Simulation summary

1. (31-42)-oriented Rh2Ge3Te3 surface in R-3: DFT (r2SCAN) surface energy per unit area 0.89 J/m2
2. CsAuCl4 in C2/c, holes: HSE06+SOC S at carrier concentration 1e+18 cm⁻³ and T = 600 K 779 μV K⁻¹, S at carrier concentration 1e+19 cm⁻³ and T = 600 K 581 μV K⁻¹, S at carrier concentration 1e+20 cm⁻³ and T = 600 K 382 μV K⁻¹, S at carrier concentration 1e+21 cm⁻³ and T = 600 K 186 μV K⁻¹
3. In2SnSe in I-42d: DFT (r2SCAN) r2SCAN λep at a hole doping of 0.1 h⁺/atom 1.42, Allen–Dynes log-average phonon frequency (0.1 holes/atom, r2SCAN) 5.1 meV, r2SCAN-based critical temperature for superconductivity in anisotropic theory under p-type doping of 0.1 holes per atom 7.0 K, r2SCAN-calculated critical temperature for superconductivity at a hole doping level of 0.1 per atom 6.8 K
4. NpNi2 in Fd-3m: DFT (r2SCAN) Np 6d contribution to N(EF) in states per eV per Np atom 0.16, Np 5f contribution to N(EF) in states per eV per Np atom 0.54, Ni 3d contribution to N(EF) in states per eV per Ni atom 0.32
5. KAg2PS4 in I-42m: DFT (r2SCAN) (remark: signs depend on the cell's orientation) ionic contribution to the electro-optic coefficient r41 2.18 pm/V, ionic contribution to the electro-optic coefficient r63 1.76 pm/V
6. ZrCuGa5 in P4/mmm: HSE03 electronic DOS in a window of about ±0.2 eV centered on the Fermi energy 0.331 states/eV per atom
7. HgIn5Br6 in C2/m: r2SCAN+rVV10 [101]-direction electron mass 0.35 m_e, electron mass 11° off the [10−1] direction 2.4 m_e, electron effective mass along b 2.8 m_e
8. VCrAlC in P-3m1: DFT (r2SCAN) C 2p orbital occupancy per atom 3.2, occupied C 2p band center relative to the Fermi level -4.75 eV
9. ScPdAl2 in Cmcm: DFT (r2SCAN) Sc 3d orbital occupancy per atom 1.8, occupied Sc 3d band center relative to the Fermi level -1.85 eV, Pd 4d orbital occupancy per atom 9.3, occupied Pd 4d band center relative to the Fermi level -4.12 eV, Al 3p orbital occupancy per atom 2.4, occupied Al 3p band center relative to the Fermi level -2.99 eV
10. RbAg2FeF8 in P-1: r2SCAN+U Néel temperature 177 K, molecular-field ordering temperature 384 K, Curie-Weiss temperature θCW -184 K, spin wave (SW) bandwidth WSW 131 meV, highest magnon speed 6.1 km/s, minimum magnon velocity v_min 1.3 km/s
11. scheelite-type AgTcO4: r2SCAN+SOC intrinsic conductivity per unit relaxation time (σ/τ) at T = 900 K 0.00060 ×10¹⁸ per Ω m s
12. BaPtBi in P-6m2: r2SCAN+rVV10 stiffness matrix element C11 109 GPa, stiffness matrix element C12 78.0 GPa, stiffness matrix element C13 34.5 GPa, stiffness matrix element C33 57.9 GPa, stiffness matrix element C44 23.5 GPa